First-principles data

compound; space group; theory; result
HfSSe; #156; optB88-vdW; unit cell volume (Z = 1) 71.75 Å³
Ba8Zr3Sb4O24; #221; DFT-r2SCAN; "volume of the unit cell (39 atoms) 571.0 Å³; volume per atom 14.64 Å³"
Ba2ZrTiO6; Amm2; DFT-PBE; "conventional cell volume 289.8 Å³; number of formula units Z 2"
alpha-aluminum oxyhydroxide; -; r2SCAN+rVV10; "unit cell volume 116.8 Å³; number of atoms in the cell 16"
Sn2Sb2Se5; #8; PBEsol+D3(BJ); "volume of the conventional unit cell 468.2 Å³; number of formula units Z 2"
wurtzite MgTe; P63mc; MACE-MPA-0 (machine-learned potential); "cell volume 137.9 Å³; number of formula units Z 2"
gallium ferrite; #12; r2SCAN+U; unit cell volume (40 atoms) 432.4 Å³
Sc-Co-Al compound ScCoAl; #63; DFT-r2SCAN; "unit cell volume (24 atoms) 373.0 Å³; volume per atom 15.54 Å³"
Nb3W2SiB2; #42; DFT-r2SCAN; unit cell volume (64 atoms) 863.4 Å³
magnesium tin sulfide Mg2SnS4; #227; LAK; volume of the unit cell (Z = 8) 1202 Å³
La18Ir3CoNi2; P-1; DFT-r2SCAN; unit cell volume (24 atoms) 829.7 Å³
K2TlCl3; Cmmm; DFT-r2SCAN; "volume of the conventional unit cell 364.2 Å³; number of formula units Z 2; volume per atom 30.35 Å³"